Computed values

Q: What does PBEsol give for CaMgPH (R-3m)?
A: The average electron effective mass is 0.49 m0.

Q: What does r2SCAN+rVV10 give for In2TaBr6 (P-1)?
A: The average electron effective mass is 2.60 m0.